Simulation summary

At the GGA-PBEsol level, Heusler InMgNi₂ in Fm3̄m, no. 225 shows a unit cell volume of 226.7 Å³ and a number of formula units Z of 4. According to PBE+D3(BJ), Li in P6₃/mmc, no. 194 has a unit-cell volume (2 atoms) of 36.64 Å³. According to GGA-PBE, Dy₂Mn₂Si₃Tm in Cmcm, no. 63 has a unit-cell volume (Z = 4) of 606.7 Å³ and a volume per atom of 18.96 Å³. At the r²SCAN level, CaO₁₂Ta₆ in Imm2, no. 44 shows a unit cell volume (Z = 2) of 471.2 Å³. According to GGA-PBEsol, Al₃C₃Lu in P6₃/mmc, no. 194 has a cell volume V of 168.4 Å³, a number of atoms in the cell of 14 and a volume per atom of 12.03 Å³. At the GGA-PBEsol level, CN₂NbV₂ in Imm2, no. 44 shows a volume of the conventional unit cell of 242.9 Å³ and a number of atoms in the cell of 24. At the MACE-MPA-0+D3(BJ) (machine-learned potential) level, Hf₂S₅SeZr in P3m1, no. 156 shows a unit-cell volume (9 atoms) of 199.6 Å³. At the r²SCAN level, Co₂PdV₂ in P4/mbm, no. 127 shows a cell volume (10 atoms) of 122.7 Å³ and a volume per atom of 12.27 Å³. At the rigid-ion Morse (force field) level, Sr7CaTi8O24 in Pm-3m shows a volume of the conventional unit cell (40 atoms) of 479.5 Å³. At the GGA-PBEsol level, Ca2RuIrO6 in C2/m (remark: doubtful) shows a cell volume of 220.4 Å³ and a number of atoms in the cell of 20. According to CHGNet 0.3.0 (machine-learned potential), NbO₅Ta in I4mm, no. 107 has a unit cell volume (Z = 2) of 271.5 Å³. At the r²SCAN level, La2Pt4SnGe3 in P-4m2 shows a conventional cell volume of 202.9 Å³ and a number of atoms in the cell of 10. According to r²SCAN, Fe4Ni2Pt in P4/mmm has a cell volume (7 atoms) of 92.26 Å³. At the GFN1-xTB (tight binding) level, CSi₇ in R3, no. 146 shows a unit cell volume (hexagonal axes) of 416.2 Å³ and a number of formula units Z of 3. At the r2SCAN+D4 level, SiTe2 in R-3m shows a volume of the conventional unit cell (hexagonal axes) of 256.4 Å³, a number of formula units Z of 3 and a volume per atom of 28.49 Å³. According to r²SCAN, LuO₇Si₂Y in C2/c, no. 15 has a cell volume V (44 atoms) of 564.3 Å³. According to GGA-PBEsol, AlInPSb in Pmm2, no. 25 has a cell volume (4 atoms) of 107.9 Å³. At the r²SCAN level, Sr4Al6O12Te in I-43m shows a unit cell volume of 828.9 Å³, a number of formula units Z of 2 and a volume per atom of 18.02 Å³. At the GGA-PBEsol level, AlCa₂Ge₂ in P4/mbm, no. 127 shows a unit cell volume of 218.0 Å³ and a number of atoms in the cell of 10. According to HSE06, Cu₄GeMg₂Se₈Si in Amm2, no. 38 has a unit-cell volume of 720.5 Å³ and a number of atoms in the cell of 32. At the r²SCAN level, Ag₃CaGe₂ in Immm, no. 71 shows a volume of the unit cell (Z = 4) of 477.8 Å³. According to r²SCAN, hexagonal GaO₃Y in P6₃cm, no. 185 has a cell volume (Z = 6) of 368.7 Å³ and a volume per atom of 12.29 Å³. According to GGA-PBEsol, Al₄CoLa in Pmma, no. 51 has a unit cell volume (12 atoms) of 212.7 Å³. At the GGA-PBEsol level, LaAg2In2 in Fmmm shows a cell volume (Z = 4) of 477.9 Å³. At the r²SCAN level, Zr2IrGa3 in P63/mmc shows a cell volume (12 atoms) of 200.5 Å³. According to r²SCAN, MnAl4C4 in P63/mmc has a unit cell volume (Z = 2) of 201.4 Å³. At the PET-OMAD-S (machine-learned potential) level, cubic AlSb shows a unit-cell volume of 233.2 Å³ and a number of formula units Z of 4. At the r2SCAN+rVV10 level, F₂Pm₂S₃Y₂ in R3̄m, no. 166 shows a unit cell volume (hexagonal axes, 27 atoms) of 523.3 Å³ and a volume per atom of 19.38 Å³. At the GGA-PBEsol level, NaCl-type BrRb shows a volume of the unit cell (Z = 4) of 321.2 Å³ and a volume per atom of 40.15 Å³. At the r²SCAN level, AgH₄K₂Tl in Imm2, no. 44 shows a conventional cell volume of 292.1 Å³ and a number of formula units Z of 2. At the r2SCAN+rVV10 level, I-Cu2WS4 in I-42m shows a cell volume of 294.3 Å³, a number of atoms in the cell of 14 and a volume per atom of 21.02 Å³. According to PET-OMat-S+D3(BJ) (machine-learned potential), ZnO in F-43m has a volume of the unit cell of 97.00 Å³, a number of formula units Z of 4 and a volume per atom of 12.12 Å³.